Simulation summary

Ba4Nb2WO12 [R3m], at T = 600 K by r2SCAN → lattice thermal conductivity (a) 1.7 W/(m K), lattice thermal conductivity (b) 1.7 W/(m K), lattice thermal conductivity (c) 1.1 W/(m K)
ordered LiSr0.5Ca0.5GaN2 [P-1] by PBE0 → calculated band gap 3.95 eV